Na3AgCd2Bi2O in Immm was studied in r2SCAN, where its formation enthalpy equals -0.51 eV atom⁻¹.
Li4AlTcO6 in C2 was studied in r2SCAN, where its Drude plasma energy ħΩ_p equals 0.22 eV, its root-mean-square Fermi velocity equals 0.79 ×10⁵ m/s, its ρλ equals 801 ×10⁻¹⁶ Ω m², its lowest plasma frequency ω_p equals 0.19 eV, its highest plasma frequency ω_p in any direction equals 0.27 eV and its ρ_0λ along the best axis equals 581 ×10⁻¹⁶ Ω m².
Within r2SCAN, a (0 0 1) slab of CaIrZn2 in Cmcm (terminated by Zn over CaIr) is found to have an outward relaxation of surface Zn atoms relative to the slab center of -0.11 angstrom.
Co2AlGe2 in P-3m1 was studied in HSE06, where its computed bandgap energy equals 0.00 eV.
Ag4Au4Ga in I4/mmm was studied in r2SCAN, where its computed E_gap with SO coupling equals 0.00 eV.
Sc3PdAl12 in P4/mmm was studied in r2SCAN, where its spectral extent of optical hyperbolicity equals 0.00 eV and its mean imaginary dielectric constant ε₂ due to interband transitions at wavelengths of 800 to 2500 nm equals 41.
C16H28N6O18P4Zn2 in P-1 was studied in r²SCAN+rVV10, where its N 2p orbital occupancy per atom equals 3.5, its VBM-referenced center of mass of the occupied N 2p partial DOS equals -6.44 eV, its H 1s orbital occupancy per atom equals 0.6, its VBM-referenced center of mass of the occupied H 1s partial DOS equals -6.33 eV, its Zn 3d orbital occupancy per atom equals 10 and its VBM-referenced center of mass of the occupied Zn 3d partial DOS equals -3.80 eV.
AuPO4 in C2/c (at 300 K) was studied in r2SCAN, where its median heat-carrier MFP equals 73 nm, its median heat-carrier speed equals 2.6 km/s and its median phonon scattering time for heat-carrying modes equals 26 ps.